DFT results

We ran r2SCAN+rVV10 on amorphous silicon-boron-nitrogen-hydrogen (16 at.% Si, 36 at.% B, 27 at.% N and 21 at.% H, 2.786 g/cc) (remark: a learned potential made the glass; the glass is under strong stress) and found that its glass-limit thermal conductivity at 300 K from Cahill's formula is 1.9 W m⁻¹ K⁻¹, its κ_min (Cahill-Pohl, high-T limit) is 3.6 W m⁻¹ K⁻¹, its longitudinal elastic wave speed is 11.4 km s⁻¹ and its S-wave velocity is 6.54 km s⁻¹.